Simulation summary

Hf₂PdP₂ (P6₃/mmc)
functional: DFT (r2SCAN)
volume of the unit cell: 169.3 Å³
number of formula units Z: 2

AgZrTe₅ (Cmcm)
functional: r²SCAN+rVV10
volume of the unit cell: 890.7 Å³
number of formula units Z: 4

ZrWMoS₆ (Cm)
functional: r²SCAN+D3(BJ)
volume of the unit cell: 345.7 Å³
number of atoms in the cell: 18

Y3SnN (Pm-3m)
functional: DFT (r2SCAN)
volume of the unit cell: 110.0 Å³
number of formula units Z: 1

SrAg₅ (P6/mmm)
functional: rev-vdW-DF2
volume of the unit cell: 131.2 Å³
number of formula units Z: 1

NaGeF₂Br (P2₁/m)
functional: PET-MAD-S 1.6 (machine-learned potential)
volume of the unit cell: 193.3 Å³
number of formula units Z: 2

Mg₄ZnO₅ (R-3m)
functional: SevenNet-l3i5 (machine-learned potential)
volume of the unit cell (hexagonal axes): 292.5 Å³
number of formula units Z: 3

TaNb₂N₃ (R32)
functional: DFT-PBEsol
volume of the unit cell (hexagonal axes, 18 atoms): 191.7 Å³

Sb4As3 (R-3m)
functional: r²SCAN+D4
volume of the unit cell (hexagonal axes): 1124 Å³
number of atoms in the cell: 42

β-tin Ge
functional: GFN1-xTB (tight binding)
volume of the unit cell (4 atoms): 76.85 Å³

TaSiGe (P3₁12)
functional: DFT (r2SCAN)
volume of the unit cell (Z = 3): 136.8 Å³

Sr₂MgAl₇ (P-4m2)
functional: MACE-MPA-0 (machine-learned potential)
volume of the unit cell (10 atoms): 227.6 Å³

La4RhSn2 (P21/m)
functional: DFT (r2SCAN)
volume of the unit cell: 451.9 Å³
number of atoms in the cell: 14

Sr₅ZnO₆ (C2/m)
functional: rigid-ion Morse (force field)
volume of the unit cell: 378.6 Å³
number of formula units Z: 2

LiSr₂Nb₅O₁₀ (P2₁)
functional: DFT (r2SCAN)
volume of the unit cell: 461.5 Å³
number of formula units Z: 2

Ti₄TaNb₃Te₄ (I4mm)
functional: rev-vdW-DF2
volume of the unit cell: 504.7 Å³
number of formula units Z: 2